YbSnWO6 in P4mm by SevenNet-0 (machine-learned potential) -> unit cell volume 125.0 Å³, number of atoms in the cell 9
TiZn7 in Fm-3m by PET-OMAD-S (machine-learned potential) -> unit cell volume (32 atoms) 458.5 Å³
thortveitite-type In2Ge2O7 in C2/m by PBE -> unit cell volume 296.8 Å³, number of atoms in the cell 22
TiSSe in R3m by r2SCAN+D3(BJ) -> unit cell volume (hexagonal axes) 186.7 Å³, number of atoms in the cell 9